r2SCAN meta-GGA gives ScNiPdZn intermetallic (F-43m, #216) an interband imaginary permittivity ε″ at 0.5 eV of 28, an interband imaginary permittivity ε″ at 0.75 eV of 16, an interband imaginary permittivity ε″ at 1 eV of 21, an interband imaginary permittivity ε″ at 1.25 eV of 14, an interband imaginary permittivity ε″ at 1.5 eV of 11 and an interband imaginary permittivity ε″ at 2 eV of 11.